rock-salt ZnO [Fm-3m] by PET-MAD-S 1.6 (machine-learned potential) -> volume of the conventional unit cell 77.49 Å³, number of formula units Z 4, volume per atom 9.686 Å³
orthorhombic BrI [Cmcm] by rev-vdW-DF2 (remark: doubtful: it relaxed to a cell whose proportions differ from the given one's by over 8%) -> unit cell volume (Z = 4) 288.0 Å³, volume per atom 36.00 Å³
tetragonal ZrVGe [P4/nmm] by DFT-r2SCAN -> unit cell volume (Z = 2) 101.9 Å³
tetragonal Mn8B3C [P422] by OFR2 -> cell volume V 101.5 Å³, number of atoms in the cell 12
tetragonal GdPb [P4/mmm] by DFT-r2SCAN -> unit-cell volume 56.80 Å³, number of formula units Z 1
Co4Pt5 [I4/mmm] by DFT-r2SCAN -> unit-cell volume (18 atoms) 243.9 Å³
cubic K2PdH6 [Fm-3m] by WC -> unit cell volume 531.0 Å³, number of formula units Z 4
NbSbO4 [Pna21] by DFT-HSE06 -> cell volume V (Z = 4) 329.8 Å³
Rb2KAcF8 [I-4m2] by DFT-r2SCAN -> unit cell volume (24 atoms) 476.2 Å³
monoclinic Sr3SnO4 [P21/m] by DFT-r2SCAN -> unit cell volume (16 atoms) 276.8 Å³, volume per atom 17.30 Å³
tetragonal LaTaCo [P4/nmm] by DFT-r2SCAN -> cell volume V 125.6 Å³, number of atoms in the cell 6
tetragonal Ti2Ge [I4/mcm] by DFT-r2SCAN -> conventional cell volume 193.8 Å³, number of formula units Z 4, volume per atom 16.15 Å³
cubic Sc4SbP3 [Pm-3m] by PET-OMAD-S (machine-learned potential) -> cell volume V (8 atoms) 158.3 Å³, volume per atom 19.78 Å³
Pd2Pt3Ga [C2/m] by DFT-r2SCAN -> cell volume 359.5 Å³, number of atoms in the cell 24, volume per atom 14.98 Å³
monoclinic Ga2AlInAs2Sb2 [C2/m] by PET-OMAD-S (machine-learned potential) -> unit cell volume 881.0 Å³, number of formula units Z 4, volume per atom 27.53 Å³
MgCdF4 [P4/mmm] by DFT-PBEsol -> cell volume V (6 atoms) 69.72 Å³
tetragonal TiAlSe [P4/nmm] by optB88-vdW -> volume of the conventional unit cell (Z = 2) 106.4 Å³
orthorhombic PtCuAuZn [Pmmm] by DFT-r2SCAN -> volume of the conventional unit cell (4 atoms) 57.32 Å³, volume per atom 14.33 Å³
MgPt4AlSi [P4/mmm] by DFT-PBEsol -> volume of the conventional unit cell 104.6 Å³, number of atoms in the cell 7
trigonal MgSiN2 [P3m1] by DFT (LDA) -> unit cell volume (4 atoms) 42.30 Å³
rhombohedral In5AsSb4 [R3m] by DFT-r2SCAN -> unit-cell volume (hexagonal axes) 1016 Å³, number of atoms in the cell 30
tetragonal RhNiAl2 [P4/mmm] by SevenNet-0 (machine-learned potential) -> unit cell volume (Z = 1) 51.80 Å³
tetragonal MnN [I4/m] by MACE-MPA-0 (machine-learned potential) -> unit cell volume 175.9 Å³, number of formula units Z 8
monoclinic RbUO3Cl [P21/m] by PET-OMat-S (machine-learned potential) -> unit-cell volume (Z = 2) 266.4 Å³